Simulation summary

When Pnma YAlO3(001) on Fm-3m Rh(110) is calculated with r²SCAN+rVV10 (remark: this method missed its lab check), the electronic permittivity of the film along the normal is 3.94.
When P-3m1 La2O3(0001) on P63/mmc Co(0001) is calculated with r²SCAN+rVV10 (remark: this method missed its lab check), the electronic permittivity of the film along the normal is 4.42.